DFT results

crystal  functional  remark  result
ZrC (100) [Fm$\bar{3}$m] grown on PbI$_2$ (0001) [P6$_3$mc] [4H polytype]  r²SCAN+rVV10  this method failed a lab check: work of separation  interfacial work of separation 0.320 J m-2
Ti$_2$N (110) [P4$_2$/mnm] grown on AlTi$_4$N$_3$ (0001) [P6$_3$/mmc]  r²SCAN+rVV10  -  interfacial work of separation 3.67 J m-2; smallest cross-interface atomic separation 2.53 Å; contact potential difference Φ(Ti$_2$N) − Φ(AlTi$_4$N$_3$) -1.40 eV
Fm-3m NdSe(100) on Fm-3m HoAs(100)  r²SCAN+rVV10  -  interfacial work of separation 1.73 J m-2; smallest cross-interface atomic separation 2.93 Å; contact potential difference Φ(NdSe) − Φ(HoAs) -1.21 eV
R-3m As(0001) on F-43m CuBr(110)  r²SCAN+rVV10  this method failed a lab check: work of separation  interfacial work of separation 0.23 J m-2
I4/mcm Ba3TiS5(001) on I4/mmm Sr2ZnN2(001)  r²SCAN+rVV10  -  interfacial work of separation 0.693 J m-2; smallest cross-interface atomic separation 2.51 Å; interfacial dipole -0.0930 eV
W (110)–MgWO$_4$ (010) interface  r²SCAN+rVV10  this method failed a lab check: a work of adhesion's change between two substrates  interfacial work of separation 1.17 J m-2; min(W$_{sep}$, 2γ_metal) 1.17 J m-2; Young contact angle θ$_Y$ 134 degrees
Sn(100) on N-ended MoN(11−20) (δ-MoN structure)  r²SCAN+rVV10  -  interfacial work of separation 0.830 J m-2; min(W$_{sep}$, 2γ_metal) 0.828 J m-2; Young contact angle θ$_Y$ 66.8 degrees; interfacial distance 2.16 Å
ZnS (10$\bar{1}$0) [P6$_3$mc] [4H polytype] grown on BaSrTi$_2$O$_6$ (110) [I4mm] [perovskite (100)]  r²SCAN+rVV10  -  interfacial work of separation 0.87 J m-2; smallest cross-interface atomic separation 1.90 Å; interfacial dipole 2.16 eV
ThP (100) [Fm$\bar{3}$m] grown on Ag (100) [Fm$\bar{3}$m]  r²SCAN+rVV10  -  interfacial work of separation 1.44 J m-2; smallest cross-interface atomic separation 3.21 Å; contact potential difference Φ(ThP) − Φ(Ag) -1.38 eV
Nb$_2$AlC (0001) [P6$_3$/mmc] grown on Cu$_3$Al (100) [Pmmn]  r²SCAN+rVV10  -  interfacial work of separation 4.36 J m-2; smallest cross-interface atomic separation 2.56 Å; contact potential difference Φ(Nb$_2$AlC) − Φ(Cu$_3$Al) 0.0791 eV
Ga (010)–β-silicon nitride-type Si$_3$N$_4$ (10$\bar{1}$0) interface  r²SCAN+rVV10  this method failed its lab check  interfacial work of separation 1.99 J m-2; min(W$_{sep}$, 2γ_metal) 1.99 J m-2
RbLaS2(10-14) (R-3m)/ZrCoBi(100) (F-43m) interface, lattice match 2  r²SCAN+rVV10  -  interfacial work of separation 1.50 J m-2; smallest cross-interface atomic separation 2.39 Å; interfacial dipole -1.43 eV
Cu$_2$WS$_4$ (001) [I$\bar{4}$2m] grown on ZnSe (110) [F$\bar{4}$3m], coincidence cell 2  r²SCAN+rVV10  -  interfacial work of separation 0.260 J m-2; smallest cross-interface atomic separation 2.90 Å; interfacial dipole -0.323 eV
NdTe (100) [Fm$\bar{3}$m] grown on Rh (111) [Fm$\bar{3}$m]  r²SCAN+rVV10  -  interfacial work of separation 2.72 J m-2; smallest cross-interface atomic separation 2.59 Å; contact potential difference Φ(NdTe) − Φ(Rh) -2.22 eV
V$_5$Si$_3$ (110) [I4/mcm] grown on Pt$_2$Si (112) [I4/mmm]  r²SCAN+rVV10  -  interfacial work of separation 3.89 J m-2; smallest cross-interface atomic separation 2.46 Å; contact potential difference Φ(V$_5$Si$_3$) − Φ(Pt$_2$Si) -1.09 eV
BaSnF6(01-12) (R-3)/Bi12SiO20(110) (I23) interface  r²SCAN+rVV10  -  interfacial work of separation 0.469 J m-2; smallest cross-interface atomic separation 2.53 Å; interfacial dipole 0.840 eV
In (110) [I4/mmm] grown on CrSb (10$\bar{1}$0) [P6$_3$/mmc]  r²SCAN+rVV10  -  interfacial work of separation 1.43 J m-2; smallest cross-interface atomic separation 2.79 Å; contact potential difference Φ(In) − Φ(CrSb) -0.875 eV
CdSnAs$_2$ (101) [I$\bar{4}$2d] grown on GaN (110) [F$\bar{4}$3m]  r²SCAN+rVV10  -  interfacial work of separation 0.65 J m-2; smallest cross-interface atomic separation 2.22 Å; interfacial dipole -0.25 eV
Al$_2$O$_3$ (100) [C2/m] grown on MgSiAs$_2$ (100) [I$\bar{4}$2d]  r²SCAN+rVV10  -  interfacial work of separation 0.63 J m-2; smallest cross-interface atomic separation 1.80 Å; interfacial dipole -1.58 eV
I4/m Nb5Te4(100) on Im-3m Cr(110)  r²SCAN+rVV10  -  interfacial work of separation 1.21 J m-2; smallest cross-interface atomic separation 2.60 Å; contact potential difference Φ(Nb$_5$Te$_4$) − Φ(Cr) -0.70 eV
Fm-3m Pd(111) on P42/mnm NiF2(101)  r²SCAN+rVV10  this method failed a lab check: work of separation  interfacial work of separation 1.15 J m-2
I4/mmm BaO2(110) on Pmc21 AlInN2(110) [wurtzite (10-10)]  r²SCAN+rVV10  -  interfacial work of separation 1.04 J m-2; smallest cross-interface atomic separation 1.88 Å; interfacial dipole -2.28 eV
Au (111) [Fm$\bar{3}$m] grown on Ti$_4$O$_5$ (100) [I4/m], coincidence cell 2  r²SCAN+rVV10  -  interfacial work of separation 2.34 J m-2; smallest cross-interface atomic separation 2.57 Å; contact potential difference Φ(Au) − Φ(Ti$_4$O$_5$) 2.44 eV
bilayer NaNbCl6  r²SCAN+rVV10  -  work of adhesion 0.227 J m-2; in-plane interlayer spring constant per unit area (k$_∥$) 15.2 GPa/nm; interlayer gap d$_{gap}$ (nucleus to nucleus) 0.113 Å